Q: What does r2SCAN give for Ba3Ag2Ga2 (space group C2/m)?
A: The field gradient Vzz (Ag) is -10.8 ×10²¹ V/m², the field gradient's asymmetry (Ag) is 0.36, the field gradient Vzz (Ga) is -4.71 ×10²¹ V/m², the field gradient's asymmetry (Ga) is 0.78, the quadrupole coupling size (Ga) is 19.5 MHz and the highest NQR line (Ga) is 10.7 MHz.

Task: estimate the r2SCAN result for Sn₃InMg (space group Ama2, no. 40).
Answer: field gradient Vzz (Mg) -1.48 ×10²¹ V/m², field gradient's asymmetry (Mg) 0.92, quadrupole coupling size (Mg) 7.14 MHz, highest NQR line (Mg) 1.91 MHz, field gradient Vzz (In) 8.45 ×10²¹ V/m² and field gradient's asymmetry (In) 0.10